Computed values

1. monoclinic Ag1 Cu1 O2 (space group C2/m), chlorine incorporated on the oxygen sublattice (Cl<sub>O</sub>): hybrid DFT (HSE06) transition level above valence band (+1/0) 0.00 eV, transition level below conduction band (+1/0) 0.89 eV
2. triclinic C<sub>22</sub>H<sub>26</sub>Br<sub>2</sub>CuN<sub>2</sub>O<sub>4</sub> (space group P-1): r2SCAN+rVV10 field gradient Vzz (N) 8.76 ×10²¹ V/m², field gradient's asymmetry (N) 0.64, quadrupole coupling size (N) 4.33 MHz, highest NQR line (N) 3.94 MHz, field gradient Vzz (Cu) -4.52 ×10²¹ V/m², field gradient's asymmetry (Cu) 0.77
3. tetragonal Ga2 Ta1 (space group I4<sub>1</sub>/amd): DFT (r2SCAN) permittivity at 633 nm (ε1) 3.8, permittivity at 633 nm (ε2) 28
4. CsPbBr3 (space group R-3c), Ga substituting for Pb, 1 in 6: DFT (r2SCAN) substitution energy 1.39 eV